C₁₀H₁₄CuIS₂ (C2/m) was studied in r²SCAN + SOC, where its spin splitting ΔEVB equals 0.00 meV, its valence-band spin-splitting coefficient α equals 0.00 eV Å, its spin splitting of the conduction band equals 0.00 meV and its spin-splitting parameter α of the conduction band equals 0.00 eV Å.
Na₄TlY₃O₈ (R3̄m) was studied in r²SCAN + SOC, where its spin splitting ΔEVB equals 0.00 meV, its valence-band spin-splitting coefficient α equals 0.00 eV Å, its spin splitting of the conduction band equals 0.00 meV and its spin-splitting parameter α of the conduction band equals 0.00 eV Å.
Sc₃O₃Se (R3̄) was studied in r²SCAN + SOC, where its spin splitting ΔEVB equals 0.00 meV, its valence-band spin-splitting coefficient α equals 0.00 eV Å, its spin splitting of the conduction band equals 0.00 meV and its spin-splitting parameter α of the conduction band equals 0.00 eV Å.
LiBa₂GaSe₄ (P2₁/m) was studied in r²SCAN + SOC, where its spin splitting ΔEVB equals 0.00 meV, its valence-band spin-splitting coefficient α equals 0.00 eV Å, its spin splitting of the conduction band equals 0.00 meV and its spin-splitting parameter α of the conduction band equals 0.00 eV Å.
C7H16N2O9 (P21212) was studied in r²SCAN + SOC, where its spin splitting ΔEVB equals 0.00 meV and its spin splitting of the conduction band equals 0.00 meV.
CdH₂Cl₂ (C2/m) was studied in r²SCAN + SOC, where its spin splitting ΔEVB equals 0.00 meV, its valence-band spin-splitting coefficient α equals 0.00 eV Å, its spin splitting of the conduction band equals 0.00 meV and its spin-splitting parameter α of the conduction band equals 0.00 eV Å.
C₂₀H₁₂N₂O₄Pb (P1̄) was studied in r²SCAN + SOC, where its spin splitting ΔEVB equals 0.00 meV, its valence-band spin-splitting coefficient α equals 0.00 eV Å, its spin splitting of the conduction band equals 0.00 meV and its spin-splitting parameter α of the conduction band equals 0.00 eV Å.
Within r²SCAN + SOC, C18H14O4S3 (P21) is found to have a spin splitting ΔEVB of 0.00 meV and a spin splitting of the conduction band of 0.00 meV.
PbBeF₄ (I4₁/amd) was studied in r²SCAN + SOC, where its spin splitting ΔEVB equals 0.00 meV, its valence-band spin-splitting coefficient α equals 0.00 eV Å, its spin splitting of the conduction band equals 0.00 meV and its spin-splitting parameter α of the conduction band equals 0.00 eV Å.
Within r²SCAN + SOC, MgCd2F6 (P42/mnm) is found to have a spin splitting ΔEVB of 0.00 meV, a valence-band spin-splitting coefficient α of 0.00 eV Å, a spin splitting of the conduction band of 0.00 meV and a spin-splitting parameter α of the conduction band of 0.00 eV Å.
Within r²SCAN + SOC, K₃NaMg₂Cl₈ (P3̄m1) is found to have a spin splitting ΔEVB of 0.00 meV, a valence-band spin-splitting coefficient α of 0.00 eV Å, a spin splitting of the conduction band of 0.00 meV and a spin-splitting parameter α of the conduction band of 0.00 eV Å.
Within r²SCAN + SOC, SrGeN2 (P21/c) is found to have a spin splitting ΔEVB of 0.00 meV, a valence-band spin-splitting coefficient α of 0.00 eV Å, a spin splitting of the conduction band of 0.00 meV and a spin-splitting parameter α of the conduction band of 0.00 eV Å.
C₂₀H₁₆N₂ (P2₁) was studied in r²SCAN + SOC, where its spin splitting ΔEVB equals 0.00 meV and its spin splitting of the conduction band equals 0.00 meV.
Within r²SCAN + SOC, Li₂CeCu₂S₄ (C2/m) is found to have a spin splitting ΔEVB of 0.00 meV, a valence-band spin-splitting coefficient α of 0.00 eV Å, a spin splitting of the conduction band of 0.00 meV and a spin-splitting parameter α of the conduction band of 0.00 eV Å.
Within r²SCAN + SOC, C₁₀H₁₄Br₂ClN (P1̄) is found to have a spin splitting ΔEVB of 0.00 meV, a valence-band spin-splitting coefficient α of 0.00 eV Å, a spin splitting of the conduction band of 0.00 meV and a spin-splitting parameter α of the conduction band of 0.00 eV Å.
Within r²SCAN + SOC, Rb₂PtBr₃Cl (Amm2) is found to have a spin splitting ΔEVB of 0.00 meV, a valence-band spin-splitting coefficient α of 0.05 eV Å and a spin splitting of the conduction band of 0.00 meV.
Within r²SCAN + SOC, C30H37NO6 (P1) is found to have a spin splitting ΔEVB of 0.00 meV and a spin splitting of the conduction band of 0.00 meV.
CaSO₄ (I4₁/amd) was studied in r²SCAN + SOC, where its spin splitting ΔEVB equals 0.00 meV, its valence-band spin-splitting coefficient α equals 0.00 eV Å, its spin splitting of the conduction band equals 0.00 meV and its spin-splitting parameter α of the conduction band equals 0.00 eV Å.
Within r²SCAN + SOC, C14H8O3 (C2/c) is found to have a spin splitting ΔEVB of 0.00 meV, a valence-band spin-splitting coefficient α of 0.00 eV Å, a spin splitting of the conduction band of 0.00 meV and a spin-splitting parameter α of the conduction band of 0.00 eV Å.
C₁₈H₄F₁₀N₂O (P1) was studied in r²SCAN + SOC, where its spin splitting ΔEVB equals 0.00 meV and its spin splitting of the conduction band equals 0.00 meV.
PbThTe₃ (P2₁/m) was studied in r²SCAN + SOC, where its spin splitting ΔEVB equals 0.00 meV, its valence-band spin-splitting coefficient α equals 0.00 eV Å, its spin splitting of the conduction band equals 0.00 meV and its spin-splitting parameter α of the conduction band equals 0.00 eV Å.
Within r²SCAN + SOC, Ba₂(O₂)F₂ (P2₁/c) is found to have a spin splitting ΔEVB of 0.00 meV, a valence-band spin-splitting coefficient α of 0.00 eV Å, a spin splitting of the conduction band of 0.00 meV and a spin-splitting parameter α of the conduction band of 0.00 eV Å.
Within r²SCAN + SOC, LaScMoO₆ (P312) is found to have a spin splitting ΔEVB of 0.00 meV, a spin splitting of the conduction band of 8 meV and a spin-splitting parameter α of the conduction band of 0.07 eV Å.
Within r²SCAN + SOC, C12H16O5 (P-1) is found to have a spin splitting ΔEVB of 0.00 meV, a valence-band spin-splitting coefficient α of 0.00 eV Å, a spin splitting of the conduction band of 0.00 meV and a spin-splitting parameter α of the conduction band of 0.00 eV Å.